## Ca2La3NpN6 (P-1)
DFT-r2SCAN results
mean Bader effective charge QB of Ca: 1.47 e
mean Bader effective charge QB of La: 1.77 e
mean Bader effective charge QB of Np: 2.19 e
mean Bader effective charge QB of N: -1.74 e

## orthorhombic Sc3Cu4Ga4 (Immm, No. 71)
DFT-r2SCAN results
real part of the dielectric constant at a wavelength of 633 nm: -2.8
Im(ε) at 633 nm: 17

## L10 MnIr, dilute Sr impurity
DFT-r2SCAN results
remark: it replaces Mn; with a chemical potential of -0.91 eV for the replaced atom
solution enthalpy referenced to the pure solute element: 3.86 eV

## orthorhombic HfTi2NiRh2Al3 (Amm2, No. 38)
DFT-r2SCAN results
plasma frequency ωp: 1.54 eV
root mean square (RMS) electron velocity on the Fermi surface: 2.69 ×10⁵ m/s
product of resistivity and mean free path: 58.1 ×10⁻¹⁶ Ω m²
smallest principal plasma frequency: 0.81 eV
Drude plasma energy (maximum over directions): 2.38 eV
figure of merit ρλ along the optimal transport axis: 25.2 ×10⁻¹⁶ Ω m²

## gamma′-tetracobalt nitride
DFT (LDA) results
total magnetic moment per atom: 1.21 μB/atom

## triclinic Na2Ni3O5 (P-1, No. 2), temperature: 300
r2SCAN+U results
remark: without scattering by electrons or spins
phonon thermal conductivity κph in the direction where it is highest, from the Boltzmann equation with r2SCAN+U at 300 K: 4.49 W/m-K
average lattice thermal conductivity of the isotopically pure crystal at 300 K (BTE, r2SCAN+U): 3.86 W/m-K
lattice thermal conductivity along the a axis at 300 K from the Boltzmann transport equation with r2SCAN+U: 3.89 W/m-K
r2SCAN+U phonon thermal conductivity in the b direction at 300 K from the Boltzmann transport equation: 3.86 W/m-K
r²SCAN+U Boltzmann transport lattice thermal conductivity κ_lat along [001] at 300 K: 3.86 W/m-K

## SnPt2S2Te3Se (Cm)
r2SCAN+D3(BJ) results
Se–neighbour distance averaged over the 3 closest atoms: 2.555 Å
Te–neighbour distance averaged over the 3 closest atoms: 2.708 Å

## tetragonal Ti4Co4Si7 (I4/mmm, No. 139)
DFT-r2SCAN results
density: 5.50 g/cm^3
decomposition energy ΔEd (compound minus competing phases): -42 meV per atom
cohesive energy (E_coh): 5.39 eV/atom
N(EF): 0.42 per eV per atom

## cubic Zr3TiN (Pm-3m, No. 221)
DFT-r2SCAN results
logarithmic volume derivative of the magnetic moment: 2.34
bulk modulus: 140 GPa

## tetragonal Rh4PdGa3 (P4/mmm, No. 123)
DFT-r2SCAN results
m(Rh): 0.23 Bohr magnetons
m(Pd): 0.26 Bohr magnetons

## InS (R3m), As on S's site, site 3a at 0 0 0.5
r2SCAN+rVV10 with HSE06 band edges results
unpaired electron count at charge 0: 1
unpaired electron count at charge -1: 0.00

## LaNiRhSnP (P4/nmm)
DFT-r2SCAN results
11 component of the elastic stiffness tensor in Voigt notation: 175 GPa
12 component of the elastic stiffness tensor in Voigt notation: 89.6 GPa
13 component of the elastic stiffness tensor in Voigt notation: 111 GPa
33 component of the elastic stiffness tensor in Voigt notation: 190 GPa
44 component of the elastic stiffness tensor in Voigt notation: 59.4 GPa
66 component of the elastic stiffness tensor in Voigt notation: 50.8 GPa

## trigonal NiGeIrO6 (P-31c, No. 163)
DFT-HSE06 results
largest unsigned sphere-projected magnetic moment among nickel sites: 1.72 Bohr magnetons
largest unsigned sphere-projected magnetic moment among iridium sites: 1.11 Bohr magnetons
largest unsigned sphere-projected magnetic moment among oxygen sites: 0.17 Bohr magnetons

## LiCe2ScS5 (Cmc21)
DFT-r2SCAN results
mean atomic volume: 21.0 Å^3/atom

## triclinic C24H42Br2N2S2Si2 (P-1, No. 2)
r2SCAN+rVV10 results
electron effective mass m*: 10.00 m_e

## trigonal Si7Ge9 (P3m1, No. 156), +2.4% [0001] uniaxial strain
WC results
strain energy: 6.592 meV per atom
uniaxial stress σ (positive in tension): 4.061 GPa